DFT results

Compound; Symmetry; Case; Functional; Result; experimental value
LuNi4P2; P42/mnm; -; PBEsol, harmonic; "ω_upper/ω_lower for the first phonon band gap (PBEsol, 1 if none) 1.08; PBEsol zero-point energy 41.6 meV per atom; PBEsol vibrational entropy S_vib at 298 K 188.3 J/(mol K); harmonic lattice specific heat at 298 K computed with the PBEsol functional 156.8 J/(mol K)"; -
hcp rhenium (Re); -; at 2 GPa; PET-OMAD-S (machine-learned potential); "lowest q = 0 optical phonon frequency ν_opt (minus sign if imaginary) 114.8 cm^-1; average linear thermal expansion coefficient at 300 K 7.769 ppm/°C; in-plane (⊥ c) coefficient of linear thermal expansion at 300 K 4.995 ppm/°C; α_c at 300 K 13.32 ppm/°C; Gruneisen gamma at 300 K 2.832; heat capacity at 300 K under constant pressure 24.55 J/(mol K)"; "Re (P63/mmc) at ambient pressure: linear thermal expansion coefficient 6.25 10⁻⁶/K (along c, 293 to 1200 K), Grüneisen parameter 2.44, heat capacity 25.3 J/(mol K) (300 K); Re (hcp (A3), P63/mmc) at ambient pressure: linear thermal expansion coefficient 6.8 10⁻⁶/K (in the basal plane, 293 to 1273 K); Re (hexagonal, P63/mmc) at ambient pressure: linear thermal expansion coefficient 6.6 10⁻⁶/K"
Mo3SiTe3; P6_3/m, hexagonal; element: Te; a learned potential, harmonic, at constant volume, on a structure that the potential relaxed and DFT didn't; harmonic heat capacity at 298 K by a learned potential 161.7 J/(mol K); -
sodium gallate (NaGaO2); I-42d, tetragonal; -; r2SCAN, harmonic, at constant volume; harmonic phonon specific heat C_ph at 298 K using the r2SCAN functional 78.0 J/(mol K); -
Ca3B2N4; R-3m, rhombohedral; -; a learned potential, harmonic, on a structure that the potential relaxed and DFT didn't; "upper edge divided by lower edge of the lowest-frequency gap in the phonon spectrum computed with a machine-learning force field (1 without a gap) 1.25; zero-point energy from a machine-learned potential 86.8 meV per atom; MLIP vibrational entropy S_vib at 298 K 169.2 J/(mol K)"; -
BaCaNi4P4; P4/mmm, tetragonal; -; PBEsol, harmonic, at constant volume; harmonic lattice specific heat at 298 K computed with the PBEsol functional 225 J/(mol K); -
rhombohedral antimony (Sb); R-3m, rhombohedral; -; PET-OMAD-S (machine-learned potential); "average linear thermal expansion coefficient at 300 K 10.87 ppm/°C; Gruneisen gamma at 300 K 0.891; heat capacity at 300 K under constant pressure 24.62 J/(mol K); standard entropy at 298.15 K 45.17 J/(mol K)"; linear thermal expansion coefficient 10.8 10⁻⁶/K (rhombohedral, 273 to 373 K), Grüneisen parameter 0.92 (from cV/beta extrapolated to 0 K), heat capacity 26 J/(mol K) (298 K), standard entropy 45.7 J/(mol K) (rhombohedral, 298 K)
KNa(N3)2; C2/m, monoclinic; -; PBEsol, harmonic; "ω_upper/ω_lower for the first phonon band gap (PBEsol, 1 if none) 2.52; PBEsol zero-point energy 90.4 meV per atom; PBEsol vibrational entropy S_vib at 298 K 213.6 J/(mol K)"; -
fluorite-type AuIn2; -; -; PBEsol; "lowest q = 0 optical phonon frequency ν_opt (minus sign if imaginary) 118.8 cm^-1; average linear thermal expansion coefficient at 300 K 16.80 ppm/°C; Gruneisen gamma at 300 K 2.038; heat capacity at 300 K under constant pressure 76.29 J/(mol K); standard entropy at 298.15 K 139.77 J/(mol K)"; -
BeZnSeTe; R3m, rhombohedral; -; PBEsol; "lowest q = 0 optical phonon frequency ν_opt (minus sign if imaginary) 60.93 cm^-1; average linear thermal expansion coefficient at 300 K 7.887 ppm/°C; in-plane (⊥ c) coefficient of linear thermal expansion at 300 K 8.105 ppm/°C; α_c at 300 K 7.452 ppm/°C; Gruneisen gamma at 300 K 0.896; heat capacity at 300 K under constant pressure 88.92 J/(mol K)"; -
ThAu2Al2; I4/mmm, tetragonal; element: Au; r2SCAN, harmonic; "upper bound over lower bound of the lowest forbidden phonon frequency range (DFT-r2SCAN, 1 if there is none) 1.16; phonon zero-point energy computed with the r2SCAN functional 29.3 meV per atom; S_vib(298 K, r2SCAN) 191.5 J/(mol K); mean vibration frequency of gold atoms with the r²SCAN meta-GGA 92 cm^-1; ⟨F⟩_Au (r²SCAN) 129 N/m; single-axis r.m.s. atomic displacement √⟨u²⟩ of Au at T = 0 K (r2SCAN meta-GGA) 0.0338 Å"; -
Al2SbP; R-3m; -; PET-OMAD-S (machine-learned potential); "lowest q = 0 optical phonon frequency ν_opt (minus sign if imaginary) 108.3 cm^-1; average linear thermal expansion coefficient at 300 K 20.63 ppm/°C; in-plane (⊥ c) coefficient of linear thermal expansion at 300 K -7.363 ppm/°C; α_c at 300 K 76.63 ppm/°C; Gruneisen gamma at 300 K 2.452; heat capacity at 300 K under constant pressure 97.08 J/(mol K)"; -